Within AM05, Ca8Te3SeH8 [C2/m, no. 12] (remark: doubtful: it includes the strain energy of another functional's geometry) is found to have an E_f of -0.99 eV/atom.
NiRuGa2 [P4/mmm, no. 123] was studied in r2SCAN, where its average volume per atom equals 12.8 Å^3/atom.
Zr6FePd2 [P-62m, no. 189] was studied in r2SCAN, where its mean Bader basin volume V_Bader of Zr equals 17.5 Å^3, its mean Bader basin volume V_Bader of Fe equals 20.1 Å^3 and its mean Bader basin volume V_Bader of Pd equals 25.7 Å^3.
GeP2Se6 [R3, no. 146] (absolute temperature 300 K) was studied in r²SCAN+rVV10, where its 50% thermal conductivity accumulation frequency at 100 nm grain size equals 40 cm^-1 and its 90% thermal conductivity accumulation frequency at 100 nm grain size equals 82 cm^-1.
Within r2SCAN, Ni4Pd4Cu [I4/mmm, no. 139] (remark: the magnetic order is undecided) is found to have a largest atom-resolved magnetic moment of 0.92 μ_B, a saturation magnetic polarisation Js of 0.41 T, an absolute value of the spin polarization at EF of 44 % and a min(E_non-FM) − EFM of 1 meV per magnetic atom.
ordered ScAs0.75Sb0.25 [Cmmm, no. 65] was studied in r2SCAN, where its θD from the mean sound velocity equals 387.9 K.
LaYGe3 [Cmcm, no. 63] was studied in r2SCAN, where its interband part of Im ε(ω) at a photon energy of 0.5 eV equals 57, its interband part of Im ε(ω) at a photon energy of 0.75 eV equals 39, its interband part of Im ε(ω) at a photon energy of 1 eV equals 35, its interband part of Im ε(ω) at a photon energy of 1.25 eV equals 35, its interband part of Im ε(ω) at a photon energy of 1.5 eV equals 25 and its interband part of Im ε(ω) at a photon energy of 2 eV equals 16.
Within r2SCAN, V3Al2N [P4132, no. 213] is found to have an absolute value of eQV_zz/h at the aluminum nucleus of 2.55 MHz, a highest ν_NQR(Al) of 0.765 MHz, a Vzz(N) of -0.85 ×10²¹ V/m², an electric field gradient asymmetry η at the nitrogen nucleus of 0.00, an absolute value of eQV_zz/h at the nitrogen nucleus of 0.421 MHz and a highest ν_NQR(N) of 0.316 MHz.
Rb2Cu2Cl5 [Ima2, no. 46] was studied in r²SCAN+U+rVV10, where its current spin polarization equals 1 %.
The O self-interstitial in a-Y0.4O0.6 was studied in HSE06 (remark: this method missed its lab check; a learned potential made the glass; only 3 of 6 sites gave a value), where its standard deviation over sites of the vertical charge transition level above the VBM, charge +1 to 0 equals 0.53 eV.
Mn on the Fe site in BaFe2Al9 [P6/mmm, no. 191] (sublattice concentration 1/4) was studied in optB86b-vdW+SOC, where its near-Fermi-level density of states (DOS, window half-width ≈ 0.4 eV) equals 0.584 states/eV per atom, its total spin moment ms of the cell equals 2.134 μ_B, its max. atomic spin moment ms equals 1.325 μ_B and its maximum on-site orbital magnetic moment (absolute value) equals 0.023 μ_B.
Si2Se [Cmcm, no. 63] was studied in optB86b-vdW, where its average volume per atom equals 22.9 Å^3/atom.
Ca2AsI [R-3m, no. 166] was studied in r²SCAN+rVV10, where its mean Bader basin volume V_Bader of Ca equals 14.9 Å^3, its mean Bader basin volume V_Bader of As equals 42.9 Å^3 and its mean Bader basin volume V_Bader of I equals 48.9 Å^3.
Within r²SCAN+rVV10, Ba2ZnSnSe5 [Cmc21] is found to have an energy above the convex hull of 52 meV atom⁻¹, a cohesion energy of 3.96 eV/atom, a density of 5.54 g cm⁻³ and a ΔHf (incl. SOC) of -1.388 eV/atom.
LaScPd3 [P21/c, no. 14] was studied in r2SCAN, where its number of electrons in occupied 5d states per La atom equals 2.1, its EF-referenced center of mass of the occupied La 5d partial DOS equals -2.44 eV, its number of electrons in occupied 4f states per La atom equals 0.2, its EF-referenced center of mass of the occupied La 4f partial DOS equals -2.41 eV, its number of electrons in occupied 3d states per Sc atom equals 1.7 and its EF-referenced center of mass of the occupied Sc 3d partial DOS equals -2.39 eV.
Nb2Co3Pt4 [C2/m] was studied in r2SCAN, where its modulus of elasticity in shear equals 97.5 GPa, its Young modulus equals 257 GPa, its Poisson's ratio ν equals 0.32, its density equals 14.6 g cm⁻³, its bulk modulus −V(∂P/∂V) equals 231 GPa and its universal elastic anisotropy index equals 1.6.
Au on ZnTe(001) was studied in r²SCAN with HSE06 band edges (remark: this method failed a lab check: a barrier's change between two contacts on one III–V crystal; this method failed a lab check: a barrier's change between two nitrides or other such compounds on Si or Ge), where its electron Schottky barrier equals 1.22 eV and its hole Schottky barrier equals 0.74 eV. Experiment gives Au on ZnTe a Schottky barrier for holes of 0.65 eV (p-type).
Ta3NbMo2C6 [P3m1, no. 156] was studied in HSE06, where its calculated band gap Eg equals 0.00 eV.
Within HSE06, Y3MoO7 [C2221, no. 20] is found to have a calculated smallest direct gap of 1.40 eV.
Ni12Zn3Al [P4/mmm, no. 123] was studied in r2SCAN, where its ρλ along the worst axis equals 12.6 ×10⁻¹⁶ Ω m² and its current spin polarization equals 21 %.
Au on the Sn site in cassiterite (SnO2) (doped with 12.5% gold) was studied in DD-PBE0 (remark: doubtful: a missing or small moment may come from starting with too little spin, or none), where its calculated largest eigenvalue gap in the neighborhood of the Fermi level equals 1.317 eV, its calculated E_LUMO − E_HOMO equals 0.000 eV, its total spin moment ms of the cell equals 0.000 μ_B and its max. atomic spin moment ms equals 0.000 μ_B. Experiment gives undoped SnO2 (P42/mnm) a band gap of 3.5 eV (approximate).
Within r2SCAN, Mg2BPN4 [I-4] is found to have a magnetic moment of 0.00 Bohr magnetons per atom.
Within r²SCAN+rVV10, La3ScSb5 [P63/mcm, no. 193] is found to have a DOS at EF of 0.27 per eV per atom.
CsNaNbBr6 [P-31c] was studied in r²SCAN+rVV10, where its electron DOS mass mde equals 3.1 mₑ, its effective density of states in the conduction band at 300 K equals 1.4e+20 per cm³, its gap to the next-higher conduction band in the same spin channel equals 0.00 eV, its E_CBM(opposite spin) − E_CBM equals 0.45 eV, its effective hole mass equals 5.9 mₑ and its density-of-states mass md* for holes equals 3.0 mₑ.